Simulation summary

compound & symmetry & theory & remark & result \\
\hline
monoclinic AuSiAs & C2 & r²SCAN & - & unit cell volume (Z = 4) 248.4 Å³ \\
tetragonal Y$_{4}$TiN$_{5}$ & I4/m & BEEF-vdW & - & unit cell volume 273.3 Å³; number of formula units Z 2 \\
triclinic Ir$_{5}$RhSn$_{8}$ & P1 & PBEsol & - & unit cell volume 276.5 Å³; number of atoms in the cell 14 \\
W2CoNiAl4 & P4mm & PBEsol & - & unit cell volume (Z = 1) 106.5 Å³ \\
trigonal LiPdCrF$_{6}$ & P$\bar{3}$1c & PBE & - & unit cell volume (18 atoms) 216.4 Å³ \\
O1-NiO$_{2}$ & P$\bar{3}$m1 & LDA & - & unit cell volume (Z = 1) 27.66 Å³; volume per atom 9.219 Å³ \\
LaPtAlO6 & P312 & MACE-MPA-0 (machine-learned potential) & - & unit cell volume 118.6 Å³; number of formula units Z 1; volume per atom 13.18 Å³ \\
CdI2-type HfS$_{2}$ & - & optB88-vdW & - & unit cell volume 66.97 Å³; number of formula units Z 1; volume per atom 22.32 Å³ \\
orthorhombic Na$_{2}$PdO$_{2}$ & Cmc2$_{1}$ & MACE-MPA-0 (machine-learned potential) & - & unit cell volume (20 atoms) 272.3 Å³ \\
hexagonal Ba$_{3}$PbTa$_{2}$O$_{9}$ & P6$_{3}$/mmc & MACE-MPA-0 (machine-learned potential) & - & unit cell volume 520.4 Å³; number of atoms in the cell 30 \\
monoclinic WMo$_{2}$N$_{3}$ & Cm & r²SCAN & - & unit cell volume 788.4 Å³; number of formula units Z 12 \\
orthorhombic BaAl$_{4}$O$_{7}$ & Pnma & r²SCAN & - & unit cell volume (Z = 4) 648.0 Å³ \\
Cu2Al & I4/mmm & SOGGA11 & - & unit cell volume (Z = 2) 80.59 Å³; volume per atom 13.43 Å³ \\
ZnHf4InC2 & P-6m2 & SevenNet-0 (machine-learned potential) & - & unit cell volume 138.1 Å³; number of formula units Z 1 \\
rutile WO2 & P42/mnm & PBEsol & - & unit cell volume 66.02 Å³; number of formula units Z 2 \\
rhombohedral TiTaVB$_{6}$ & R3m & PBE & - & unit cell volume (hexagonal axes, Z = 3) 231.7 Å³ \\
β-KrF$_{2}$ & - & r2SCAN+rVV10 & - & unit cell volume 115.1 Å³; number of atoms in the cell 6 \\
Zr4AgIn3 & I4/mmm & r²SCAN & - & unit cell volume (Z = 2) 342.1 Å³; volume per atom 21.38 Å³ \\
SnCdS2 & C2 & TM & doubtful: it relaxed to a cell whose proportions differ from the given one's by over 8% & unit cell volume (8 atoms) 176.3 Å³ \\
tetragonal AgCa$_{2}$GaTe$_{4}$ & I$\bar{4}$2m & PBEsol & - & unit cell volume 576.9 Å³; number of atoms in the cell 16 \\
monoclinic AlCrGeSe$_{5}$ & P2$_{1}$/c & r2SCAN+rVV10 & - & unit cell volume 833.3 Å³; number of atoms in the cell 32 \\
cubic Na$_{2}$RbAsF$_{6}$ & Fm$\bar{3}$m & MS-PBEl & - & unit cell volume 821.6 Å³; number of atoms in the cell 40; volume per atom 20.54 Å³ \\
tetragonal Cr$_{3}$Fe$_{3}$Ni$_{2}$C$_{2}$ & P$\bar{4}$m2 & PET-OMat-S (machine-learned potential) & - & unit cell volume (10 atoms) 106.0 Å³; volume per atom 10.60 Å³ \\
RbZrTi4NbSi10Sb2 & Imm2 & r²SCAN & - & unit cell volume (Z = 2) 665.8 Å³ \\